Computed values

YTeO4F (C2/m) by DFT-r2SCAN -> hole mass (at 6° from c) 7.9 m_e, hole mass (along b) 17 m_e, hole mass (at 6° from the normal to the bc plane) 24 m_e
NdYNBr₃ (#12) by r2SCAN+rVV10 -> hole mass (along b) 0.83 m_e
RbCu₂MoBr₈ (#2) by r2SCAN+U+rVV10 -> hole mass (at 2° from a) 1.9 m_e, hole mass (at 16° from [01−1]) 15 m_e, hole mass (at 6° from [011]) 28 m_e
C3H10ClN3S (P-1) by r2SCAN+rVV10 -> hole mass (at 21° from a) 5.4 m_e, hole mass (at 22° from the normal to the ac plane) 21 m_e